DFT results

r2SCAN run on Cu5Si2 (Ibam) finished: unit cell volume (28 atoms) = 339.4 Å³
r2SCAN+U run on Ca5FeCr2O8 (Pmmm) finished: unit cell volume (Z = 1) = 203.0 Å³, volume per atom = 12.69 Å³
r2SCAN run on ordered ScSn0.5Ge0.5 (C2/m) finished: unit cell volume = 3373 Å³, number of atoms in the cell = 160
LDA run on CoPt (P4/nmm) finished: unit cell volume = 50.39 Å³, number of formula units Z = 2, volume per atom = 12.60 Å³
PBEsol run on WVO4 (Pc) finished: unit cell volume (12 atoms) = 124.2 Å³
MACE-MPA-0 (machine-learned potential) run on Cs2AuInCl6 (Pmn21) finished: unit cell volume = 669.4 Å³, number of formula units Z = 2
r2SCAN+U run on Cu2ThO4 (I41/a) finished: unit cell volume (28 atoms) = 333.8 Å³
rev-vdW-DF2 run on HfPtS4 (C2/m) finished: unit cell volume = 505.1 Å³, number of formula units Z = 4